Calculated properties

DFT-r2SCAN run on colquiriite-type CaCoF6Li, no spin finished: D_calc = 3.67 g cm⁻³, cohesive energy per atom = 4.54 eV atom⁻¹
DFT-PBEsol run on Be3NiPd2 (space group P4/mmm) finished: D_calc = 8.11 g cm⁻³, DOS(EF) = 0.29 per eV per atom
DFT-r2SCAN run on Mn2N2Zn (space group P63/mmc) finished: D_calc = 5.75 g cm⁻³, cohesive energy per atom = 3.82 eV atom⁻¹
DFT-r2SCAN run on LiCN2H (space group R3) finished: D_calc = 1.68 g cm⁻³, energy above the convex hull of competing phases = 45 meV/atom, cohesive energy per atom = 4.66 eV atom⁻¹